DFT results

According to r2SCAN+U shifted to the HSE06 gap, GaCrSbO6 [P4_2nm, tetragonal] has a calculated onset above band gap of 0.17 eV, an onset of direct absorption at 10 per μm of 2.80 eV, a direct absorption at 589 nm of 0.00 per μm and an efficiency of an ideal solar cell 0.5 μm thick by direct absorption of 14.0 %.

According to r2SCAN, KPuTiO6 [P-31c] has a net magnetic moment of 0.0 μB per atom.

At the r2SCAN+rVV10 with HSE06 band edges level, TiNb3O6(11-20) [R-3]/PbTe(100) [Fm-3m] shows a valence offset (film less substrate) of -0.82 eV.

At the r2SCAN level, LaRhIrGe2 [I-4m2, tetragonal] shows a unscreened plasma energy of free electrons of 4.02 eV, a least unscreened plasma energy over polarisations of 3.04 eV, a lowest plasmon of 14.79 eV, a sunlight absorbed by an opaque piece of 48 %, a daylight through a 10 nm film of 29 % and a width of hyperbolic range of 0.00 eV.

At the r2SCAN level, La2Cu2GeSi [P-6m2, hexagonal] shows a bulk modulus of 85 GPa.

According to r2SCAN, Ca5Ga6O14 [Cmc2_1, orthorhombic] has an energy above hull of 2 meV/atom, a cohesive energy of 5.28 eV/atom and a density of 4.13 g/cm³.

At the r2SCAN level, BaAlGeH [P3m1, trigonal] (temp. 300 K) shows a lattice thermal conductivity within one 100 nm grain (a) of 6.1 W/(m K), a lattice thermal conductivity within one 100 nm grain (b) of 6.1 W/(m K) and a lattice thermal conductivity within one 100 nm grain (c) of 4.0 W/(m K).

According to r2SCAN+U, Cs2TlVOF5 [I4mm] has a hole mass (in the ab plane) of 46 m_e.